Computed values

## trigonal Pd₄PtCu₇ [P3̄m1]
r2SCAN meta-GGA results
NN Cu–Cu separation: 2.49 angstrom
NN Pd–Cu separation: 2.63 angstrom
NN Pt–Cu separation: 2.65 angstrom

## Mn2Rh9Cu [P4/mmm]
r2SCAN meta-GGA results
NN Mn–Rh separation: 2.67 angstrom
NN Rh–Cu separation: 2.67 angstrom
NN Rh–Rh separation: 2.67 angstrom

## MoO3 [P4/nmm]
r2SCAN meta-GGA results
NN Mo–O separation: 1.70 angstrom

## trigonal Lu₂CH₂ [P3̄m1]
r2SCAN meta-GGA results
NN Lu–H separation: 2.22 angstrom
NN Lu–C separation: 2.42 angstrom

## C9H20Cl4N4O2Si [P21]
r2SCAN+rVV10 results
NN H–Cl separation: 2.37 angstrom

## hexagonal Zr₃PdPt₂Zn₃ [P6̄2m]
r2SCAN meta-GGA results
NN Pd–Zn separation: 2.58 angstrom
NN Pt–Zn separation: 2.68 angstrom
NN Zr–Pt separation: 2.80 angstrom

## orthorhombic Na₃OsBr₈ [C222]
r2SCAN+rVV10 results
NN Os–Br separation: 2.47 angstrom
NN Na–Br separation: 2.75 angstrom

## hexagonal SrMgSn [P6̄2m]
r2SCAN meta-GGA results
NN Mg–Sn separation: 3.03 angstrom
NN Sr–Sn separation: 3.38 angstrom

## monoclinic CsYP₂S₇ [P2₁/c]
r2SCAN+rVV10 results
NN P–S separation: 2.01 angstrom
NN Y–S separation: 2.77 angstrom
NN Cs–S separation: 3.47 angstrom

## Na3PaF8 [I4/mmm]
r2SCAN meta-GGA results
NN Pa–F separation: 2.21 angstrom
NN Na–F separation: 2.39 angstrom

## hexagonal La₃IrGa₃Si₂ [P6̄2m]
r2SCAN meta-GGA results
NN Ir–Ga separation: 2.71 angstrom
NN Ga–Si separation: 2.90 angstrom
NN La–Ir separation: 2.97 angstrom

## Fr2TiF5 [Pmmm]
r2SCAN+U results
NN Ti–F separation: 1.95 angstrom
NN Fr–F separation: 3.19 angstrom